Formula; Space group; Functional; Remark; Result
Lu3O; P6_3/mcm; SevenNet-0 (machine-learned potential); -; "volume of the conventional unit cell 184.9 Å³; number of atoms in the cell 8; volume per atom 23.11 Å³"
β-molybdenum digermanide; I4/mmm; PBEsol; -; volume of the conventional unit cell (Z = 2) 89.01 Å³
AlAs3Ga2; I-4m2; LDA; -; "volume of the conventional unit cell 267.0 Å³; number of formula units Z 2"
Pt2ScZn3; P6/mmm; vdW-DF-C09; -; volume of the conventional unit cell (6 atoms) 95.40 Å³
In4AlN5; I-4; r2SCAN; -; "volume of the conventional unit cell 287.8 Å³; number of formula units Z 2; volume per atom 14.39 Å³"
AgCs2NbS4; Fddd; r2SCAN+rVV10; -; "volume of the conventional unit cell 2029 Å³; number of atoms in the cell 64"
AgAlAu; R3m; EAM (force field); doubtful: it relaxed to a cell whose proportions differ from the given one's by over 8%; "volume of the conventional unit cell (hexagonal axes) 152.4 Å³; number of atoms in the cell 9"
Bi12HfO20; I23; PBEsol; -; "volume of the conventional unit cell 1055 Å³; number of atoms in the cell 66"
strontium titanate; P4mm; PBE+SOC; -; volume of the conventional unit cell (Z = 1) 61.43 Å³
CaCuSi3; I4mm; r2SCAN; -; "volume of the conventional unit cell (Z = 2) 168.1 Å³; volume per atom 16.81 Å³"
Co2Fe9Mo3; Amm2; r2SCAN; doubtful; volume of the conventional unit cell (Z = 2) 348.1 Å³
LuO3Y; P3m1; AM05; -; "volume of the conventional unit cell 63.51 Å³; number of atoms in the cell 5; volume per atom 12.70 Å³"
CCo2SnY2; Immm; r2SCAN; -; volume of the conventional unit cell (12 atoms) 217.3 Å³
TlSe; I4/mcm; PBE; -; "volume of the conventional unit cell 913.9 Å³; number of formula units Z 16"
BaCd6RbSr; Imm2; r2SCAN; -; "volume of the conventional unit cell (Z = 4) 1129 Å³; volume per atom 31.37 Å³"
CaCuO2; P4/mmm; PW91+U; -; "volume of the conventional unit cell 47.71 Å³; number of formula units Z 1; volume per atom 11.93 Å³"
manganese hexafluorotitanate; R-3; r2SCAN+U; -; volume of the conventional unit cell (hexagonal axes, Z = 3) 336.2 Å³
H2InTi7; P-6m2; PBEsol; -; "volume of the conventional unit cell 139.6 Å³; number of formula units Z 1"
AlCa2Cl7; C2; r2SCAN; -; "volume of the conventional unit cell 561.4 Å³; number of formula units Z 2"
Ga2IrVZr4; I4/mmm; PBEsol; -; volume of the conventional unit cell (16 atoms) 284.5 Å³
AsCu3S3Se; Ama2; PBEsol; -; "volume of the conventional unit cell 593.7 Å³; number of atoms in the cell 32; volume per atom 18.55 Å³"
O6SbY3; R3; SevenNet-l3i5+D3(BJ) (machine-learned potential); -; "volume of the conventional unit cell (hexagonal axes, Z = 3) 444.6 Å³; volume per atom 14.82 Å³"
H6Sr2Zn; I4/mmm; PET-MAD-S 1.6 (machine-learned potential); -; "volume of the conventional unit cell 212.5 Å³; number of formula units Z 2"
tantalum; Im-3m; PBE; -; "volume of the conventional unit cell 36.60 Å³; number of atoms in the cell 2"
BPd2; I4/mcm; r2SCAN+rVV10; -; volume of the conventional unit cell (Z = 4) 139.4 Å³
NbRu2Ta3; Cmmm; r2SCAN; -; "volume of the conventional unit cell 195.7 Å³; number of atoms in the cell 12"
LiLa3Mg2Ag3As6; R3; r2SCAN; -; "volume of the conventional unit cell (hexagonal axes) 1061 Å³; number of atoms in the cell 45"
Ga2SbSe4; P4/nnc; r2SCAN+rVV10; -; volume of the conventional unit cell (Z = 4) 736.1 Å³
O4RuZr; I4_1/amd; r2SCAN; -; volume of the conventional unit cell (Z = 4) 243.8 Å³
Ag2Au2NaP4; P-3m1; LDA; -; "volume of the conventional unit cell (9 atoms) 179.1 Å³; volume per atom 19.90 Å³"
C4Sn3Zr; P-43m; PBEsol; -; volume of the conventional unit cell (8 atoms) 128.5 Å³
BaF2Mg; R-3m; MS-B86bl; -; volume of the conventional unit cell (hexagonal axes, 12 atoms) 292.0 Å³